DFT results

* Ir3Ge7-type Mo3Sb7: r²SCAN unit cell volume (Z = 4) 890.2 Å³
* VO2 (P-1): r²SCAN+U unit cell volume (Z = 5) 167.4 Å³
* In2AlGaAs2Sb2 (Pm): SG4 volume of the unit cell 226.0 Å³, number of atoms in the cell 8
* CsAsS (R-3): r²SCAN+rVV10 unit cell volume (hexagonal axes, 54 atoms) 1932 Å³, volume per atom 35.78 Å³